Simulation summary

DFT (r2SCAN) gives the (001) face of MgGa2V3O8 (space group C2/m) (terminated by a half-occupied layer of Mg, with Ga beneath, from the bulk band edges) a surface EA of 3.29 eV.

hybrid DFT (HSE06) predicts that the (110) face of Ba5SiO4Br6 (space group C2/c) (terminated by a half-occupied layer of Br, with Br and Ba beneath, from the bulk band edges) has a surface EA of 0.89 eV.

hybrid DFT (HSE06) gives the (001) face of K2NiF4-type La2NiO4 (O-terminated, with La beneath, from the bulk band edges) a surface EA of 1.85 eV.

DFT (r2SCAN) predicts that the (110) face of LaY7O12 (space group C2/c) (YO2-terminated, with Y2O2, YO2 and O beneath, from the bulk band edges) has a surface EA of 0.47 eV.

hybrid DFT (HSE06) predicts that the (112) face of cristobalite-like GeSe2 (space group I-42d) (terminated by 1.5 Se (out of 2 Se), with Ge beneath, from the bulk band edges) has a surface EA of 4.09 eV.

DFT (r2SCAN) predicts that the (10-11) face of ilmenite-type MgGeO3 (O-terminated, with Ge beneath, from the bulk band edges) has a surface EA of 4.00 eV.

hybrid DFT (HSE06) predicts that the (001) face of CaV2O4 (space group C222_1) (CaO-terminated, with O beneath, from the bulk band edges) has a surface EA of 0.68 eV.

r²SCAN+rVV10 gives the (010) face of RbAuUSe3 (space group Cmcm) (terminated by a half-occupied layer of Rb, with 2 Se beneath, from the bulk band edges) a surface EA of 1.94 eV.

DFT (r2SCAN) gives the (100) face of Gd2Ti2O7 (space group Cmc2_1) (Gd2Ti2O7-terminated, with Gd2Ti2O7 beneath, from the bulk band edges) a surface EA of 2.20 eV.

r²SCAN+rVV10 gives the (20-1) face of C8H10K4O13 (space group C2) (H-terminated, with O beneath, from the bulk band edges) a surface EA of -0.01 eV.

hybrid DFT (HSE06) gives the (101) face of ErVO4 (space group I4_1/amd) (Er-terminated, with 2 O beneath, from the bulk band edges) (remark: 4f levels left out) a surface EA of 2.39 eV.

DFT (r2SCAN) gives the (001) face of Nb2RuPtSn2 (space group I-42d) (terminated by a half-occupied layer of RuPt, with Nb2Sn2 beneath, from the bulk band edges) a surface EA of 3.91 eV.

r²SCAN+rVV10 gives the (101) face of delta-GeS2 (S-terminated, with Ge, S, S, GeS and S beneath, from the bulk band edges) a surface EA of 3.39 eV.

r²SCAN+U gives the (001) face of ZnMn2F6 (space group P4_2/mnm) (ZnF2-terminated, with MnF2 beneath, from the bulk band edges) a surface EA of 2.70 eV.

hybrid DFT (HSE06) predicts that the (210) face of cubic perovskite SrSnO3 (terminated by a half-occupied layer of SrO, with SnO2 beneath, from the bulk band edges) has a surface EA of 2.63 eV.

rVV10 gives a sheet of HfPt4S2Se8 (space group Cm) (2 layers) (remark: doubtful) a surface EA of 5.06 eV.

hybrid DFT (HSE06) predicts that the (100) face of AgSbS2 (space group Pnma) (slab thickness = 12.4 Å) has a surface EA of 4.77 eV.

DFT (r2SCAN) predicts that the (100) face of SrMgAsF (space group P4/nmm) (SrMgAsF-terminated, with SrMgAsF beneath, from the bulk band edges) has a surface EA of 2.14 eV.

hybrid DFT (HSE06) predicts that the (101) surface of Ca3Mn2O6 (space group I4/mmm) (ending in MnO over O, from the bulk band edges) has a surface EA of 2.10 eV.

DFT (PBEsol) gives the (010) surface of MgCdS2 (space group Cm) (4.1 Å film) a surface EA of 3.63 eV.

hybrid DFT (HSE06) predicts that the (100) surface of BaVAs2O8 (space group C2/m) (8.2 Å film) has a surface EA of 5.50 eV.

hybrid DFT (HSE06) predicts that the (1-11) face of BiAuCl6 (space group P-1) (Cl-terminated, with a half-occupied layer of Au and 3 Cl beneath, from the bulk band edges) has a surface EA of 5.93 eV.

DFT-LDA gives the (110) surface of Sr4CaTe5 (space group I4/mmm) (13.1 Å film) a surface EA of 2.54 eV.

hybrid DFT (HSE06) gives the (001) face of ZrVO4 (space group I4_1/a) (terminated by 2 O, with ZrV beneath, from the bulk band edges) a surface EA of 4.41 eV.